Simulation summary

## (10-11) Ti2N surface (P-31m), 9.7 Å film
hybrid DFT (HSE06) results
remark: doubtful: it includes the strain energy of another functional's geometry
surface energy σ: 2.4 J/m^2

## CaCo3Si2 (Imma), (130) surface
DFT (r2SCAN) results
surface energy σ: 1.9 J/m^2